First-principles data

| crystal | space group | case | method | remark | result |
|---|---|---|---|---|---|
| Cu2 Mn1 S4 Zn1 | #121 | - | r2SCAN+SOC | - | Cu orbital moment for magnetization along the c axis 0.028 μ_B; μ_orb of Cu (spins ∥ a) 0.030 μ_B |
| Br2 I4 Pu1 Tl2 | #12 | - | r2SCAN+rVV10 | - | convex hull distance ΔE_hull 47 meV/atom; crystal binding energy relative to isolated atoms 2.98 eV per atom; theoretical density 6.27 g/cm^3; SOC-corrected formation energy -1.035 eV per atom |
| a-Ge12Sb34Se54 | - | - | r2SCAN+rVV10 | a learned potential made the glass | mass per unit volume 5.09 g/cm^3 |
| Al1 Cu1 S1 Te1 | #9 | point defect Mg_{Cu} | r2SCAN with HSE06 band edges | further charges may be stable | no-phonon line energy for hole trapping by the defect in charge state -1 2.04 eV; relaxation energy for hole capture in charge state -1 0.86 eV; mean phonon energy ħω for hole capture at q = -1 27 meV; HR factor S, lower limit (h⁺ capture, charge state -1) 31.2; classical barrier height E_b for nonradiative h⁺ capture at q = -1 0.41 eV; luminescence band maximum for radiative capture of a hole by the defect with charge -1 1.18 eV |
| lithium metathiogermanate | #9 | - | MACE-MPA-0 (machine-learned potential) | - | average volume per atom 20.8 A^3/atom |
| Ta2PdSe6 | C2/m | holes | HSE06+SOC | - | thermoelectric power at 300 K and a carrier density of 1e+18 cm⁻³ -12 μV K⁻¹; thermoelectric power at 300 K and a carrier density of 1e+19 cm⁻³ -12 μV K⁻¹; thermoelectric power at 300 K and a carrier density of 1e+20 cm⁻³ -9 μV K⁻¹; thermoelectric power at 300 K and a carrier density of 1e+21 cm⁻³ 3 μV K⁻¹ |
| M′-type samarium orthotantalate | - | - | r²SCAN | - | wavenumber of the most intense infrared band 653 cm⁻¹; absolute infrared intensity of the most intense band 1166 km/mol; sum of infrared (IR) band intensities 5947 km/mol; frequency of the highest polar LO mode 829 cm⁻¹ |
| Ag2 Al1 Cu4 | #160 | - | mBEEF | - | near-Fermi-level density of states (DOS, window half-width ≈ 0.2 eV) 0.290 states/eV per atom |
| Mg3 Ni1 Rh2 | #65 | - | r²SCAN | - | EFG V_zz (Ni) 1.68 ×10²¹ V/m²; η_Q(Ni) 0.25; magnitude of the Ni quadrupole coupling constant 6.57 MHz; highest zero-field quadrupole resonance frequency of the Ni nuclei 3.32 MHz; EFG V_zz (Rh) -1.14 ×10²¹ V/m²; η_Q(Rh) 0.21 |
| Mg3 Pt12 Zn1 | #123 | - | r²SCAN | - | CIE 1976 lightness 85; CIELAB red-green coordinate a* -4; colour coordinate b* 0.00; C* (CIELAB color) 4 |
| BaMnF4 | Cmc21 | (041) surface | r2SCAN+U | - | γ_surf 0.52 J m-2 |
| La1 O6 Ta2 | #12 | - | r²SCAN | - | electronic density of states N(E_F) with SO coupling 0.06 per eV per atom; E_coh (SOC) 7.23 eV per atom |